Task: estimate the r²SCAN+U result for Fr1 O18 P6 V1 Zn1 [P1].
Answer: nearest neighbours (P–O) 1.48 Å, nearest neighbours (V–O) 2.01 Å, nearest neighbours (Zn–O) 2.03 Å and nearest neighbours (Fr–O) 3.13 Å

Q: What does DFT-r2SCAN give for Ga5 Ru1 U1 [P4/mmm]?
A: The states at Fermi level with spin-orbit coupling is 0.56 per eV per atom.

Task: estimate the r²SCAN shifted to the HSE06 gap result for B2 Ca2 O6 Zn1 [C2/m].
Answer: refractive index at long wavelengths 1.76, electronic permittivity 3.08, refractive index at 589 nm 1.77, birefringence at long wavelengths 0.061, birefringence at 589 nm 0.063 and Abbe number 62

Q: What does DFT-r2SCAN give for C2 Mn3 [R3̄c]?
A: The electrons per atom (filled shells, Mn 3d) is 5.6, the band centre from the Fermi level (filled shells, Mn 3d) is -2.81 eV, the electrons per atom (filled shells, C 2p) is 3.4 and the band centre from the Fermi level (filled shells, C 2p) is -5.25 eV.